r2SCAN meta-GGA gives Y4InAl3 (space group P4/mmm) an imaginary part of the interband dielectric function at 3 eV of 15 and an imaginary part of the interband dielectric function at 5 eV of 4.3. r2SCAN meta-GGA gives Mg5In (space group P-62m) an imaginary part of the interband dielectric function at 0.5 eV of 223, an imaginary part of the interband dielectric function at 0.75 eV of 97, an imaginary part of the interband dielectric function at 1 eV of 55, an imaginary part of the interband dielectric function at 1.25 eV of 43, an imaginary part of the interband dielectric function at 1.5 eV of 29 and an imaginary part of the interband dielectric function at 2 eV of 12. r2SCAN meta-GGA predicts that TbCr2Si2 (space group I4/mmm) has an imaginary part of the interband dielectric function at 0.5 eV of 8.5, an imaginary part of the interband dielectric function at 0.75 eV of 27, an imaginary part of the interband dielectric function at 1 eV of 23, an imaginary part of the interband dielectric function at 1.25 eV of 19, an imaginary part of the interband dielectric function at 1.5 eV of 12 and an imaginary part of the interband dielectric function at 2 eV of 29. r2SCAN meta-GGA gives Nb4GaSnC2 (space group P-6m2) an imaginary part of the interband dielectric function at 3 eV of 17 and an imaginary part of the interband dielectric function at 5 eV of 13.